Computed values

r2SCAN shifted to the HSE06 gap run on barium indate [No. 123] finished: long-wavelength limit of the optical refractive index n_∞ = 2.03, ε_∞ = 4.12, RI at 589 nm = 2.15, birefringence in the long-wavelength limit = 0.089, optical anisotropy Δn (589 nm) = 0.140, threshold energy for direct absorption of 1 per micrometer = 2.33 eV